Computed values

Cd3HgS2Se2 in Pmm2, -0.75% biaxial strain in the (100) plane by DFT (PBEsol) -> hole mass (harmonic mean over directions) 0.121 m_e, energy relative to the unstrained cell 0.872 meV/atom, mean in-plane stress, positive in tension -0.619 GPa
CaCoGe2 in Cmcm by PBEsol with the coupling to phonons -> Sommerfeld coefficient γ 8.91 mJ/(mol K²)